Calculated properties

We ran Boltzmann equation in r2SCAN on AlVO4 (Cmcm) (temperature: 300) and found that its mean lattice thermal conductivity at 300 K by the Boltzmann equation in r2SCAN is 22.34 W/(m K), its lattice thermal conductivity in r2SCAN at 300 K in the worst direction is 19.8 W/(m K), its ratio of the best direction's lattice thermal conductivity to the worst's at 300 K by the Boltzmann equation in r2SCAN is 1.29, its mean width of the phonons, as a share of their frequency, at 300 K by the Boltzmann equation in r2SCAN is 0.94 % and its share of the lattice thermal conductivity that is tunnelling between modes at 300 K by the Boltzmann equation in r2SCAN is 1.64 %.
We ran r²SCAN on the potassium scandium indium oxide K3ScIn2O6 (C2/m) and found that its electron effective mass is 0.39 electron masses.